Computed values

Q: What does HSE06 hybrid DFT give for the tetragonal AlGaAs₂ (112) [zincblende (110)]/tetragonal CdSnP₂ (110) interface, fit 3 (remark: not checked against measurements)?
A: The hole barrier from AlGaAs₂ into CdSnP₂ is 0.02 eV and the electron barrier from CdSnP₂ into AlGaAs₂ is 0.58 eV.

Task: estimate the r²SCAN+rVV10 with HSE06 band edges result for I-42d MgGeAs2(100) on P63/mmc SrIn2P2(0001).
Answer: hole barrier from MgGeAs₂ into SrIn₂P₂ -0.418 eV and electron barrier from SrIn₂P₂ into MgGeAs₂ 0.0922 eV

Q: What does r²SCAN+rVV10 give for the tetragonal CuInS₂ (103)/tetragonal CuGaSe₂ (103) interface, fit 3 (remark: not checked against measurements)?
A: The hole barrier from CuInS₂ into CuGaSe₂ is -0.13 eV and the electron barrier from CuGaSe₂ into CuInS₂ is -0.35 eV.

Q: What does r²SCAN+rVV10 with HSE06 band edges give for F-43m ZnSe(111)A on Pmn21 Ag3PSe4(010)?
A: The hole barrier from ZnSe into Ag₃PSe₄ is -0.104 eV and the electron barrier from Ag₃PSe₄ into ZnSe is 0.910 eV.

Task: estimate the r²SCAN+rVV10 with HSE06 band edges result for P21/c NdPO4(001) on Fm-3m Xe(110) (remark: 4f levels left out).
Answer: hole barrier from NdPO₄ into Xe -0.36 eV and electron barrier from Xe into NdPO₄ 0.19 eV

Task: estimate the r²SCAN+rVV10 with HSE06 band edges result for the tetragonal NdOCl (001)/tetragonal CdZnTe₂ (001) [zincblende (100)] interface (remark: 4f levels left out).
Answer: hole barrier from NdOCl into CdZnTe₂ -3.06 eV and electron barrier from CdZnTe₂ into NdOCl 1.35 eV

Q: What does r²SCAN+rVV10 with HSE06 band edges give for the cubic ScF₃ (100)/cubic BaSnO₃ (100) interface?
A: The hole barrier from ScF₃ into BaSnO₃ is -5.85 eV and the electron barrier from BaSnO₃ into ScF₃ is 0.355 eV.

Task: estimate the r²SCAN+rVV10 with HSE06 band edges result for Pnma Ca2Si(001) on I4/mmm OsAl2(110).
Answer: hole barrier from Ca₂Si into OsAl₂ -0.02 eV and electron barrier from OsAl₂ into Ca₂Si -0.38 eV